Compound & Symmetry & Method & Remark & Pugh ratio (K/G) & Longitudinal sound velocity [km/s] & Shear sound velocity [km/s] & Average sound speed v_avg [km/s] & Debye temperature [K] & Theoretical minimum κL [W/m·K] \\
\hline
Ti3GaAl2 & Cmmm & r²SCAN & metallic, and in good metals electrons carry most of the heat & 1.56 & 7.00 & 4.12 & 4.57 & 541 & 1.3 \\
LaMgBi2 & P4/nmm & r2SCAN+rVV10 & metallic, and in good metals electrons carry most of the heat & 1.86 & 3.27 & 1.83 & 2.04 & 195 & 0.40 \\
Cu2FeSiS4 & Pmn21 & r²SCAN & - & 2.50 & 5.76 & 2.94 & 3.30 & 375 & 0.95 \\
TaMnCoGa & F-43m & r²SCAN & - & 1.76 & 5.89 & 3.35 & 3.72 & 473 & 1.3 \\
Sr5Zn & P4/mmm & r²SCAN & metallic, and in good metals electrons carry most of the heat & 1.66 & 3.01 & 1.74 & 1.93 & 160 & 0.28 \\
La2Pt3ZnGa4 & P-4m2 & r²SCAN & metallic, and in good metals electrons carry most of the heat & 4.81 & 3.82 & 1.54 & 1.74 & 192 & 0.53 \\
CaVMoO6 & Cc & r2SCAN+U & - & 2.12 & 6.39 & 3.44 & 3.84 & 492 & 1.4 \\
Ba8IrF2 & C2/m & r2SCAN+rVV10 & metallic, and in good metals electrons carry most of the heat & 2.02 & 2.17 & 1.19 & 1.32 & 108 & 0.19 \\
Mg2Ir2Al & P4/mbm & r²SCAN & metallic, and in good metals electrons carry most of the heat & 2.14 & 4.81 & 2.58 & 2.88 & 335 & 0.85 \\
rhombohedral Al4C3 & R-3m & r²SCAN & - & 1.38 & 10.6 & 6.45 & 7.13 & 942 & 2.6 \\
Ta4W3Pd & Pmmm & r²SCAN & metallic, and in good metals electrons carry most of the heat & 2.75 & 4.63 & 2.29 & 2.57 & 299 & 0.78 \\
Ce2Co3Si5 & Ibam & r²SCAN & metallic, and in good metals electrons carry most of the heat & 1.59 & 6.38 & 3.73 & 4.14 & 498 & 1.3 \\
CaSO3 & P21/m & r²SCAN & - & 2.13 & 6.07 & 3.26 & 3.64 & 467 & 1.3 \\
CaAg2Sn & Fm-3m & r²SCAN & metallic, and in good metals electrons carry most of the heat & 3.32 & 3.53 & 1.64 & 1.84 & 197 & 0.49 \\
ScZr2Ni3 & P4/mmm & r²SCAN & metallic, and in good metals electrons carry most of the heat & 3.32 & 5.01 & 2.32 & 2.62 & 308 & 0.84 \\
C22H16N2O14 & P-1 & r2SCAN+rVV10 & - & 2.04 & 4.31 & 2.35 & 2.62 & 370 & 1.1 \\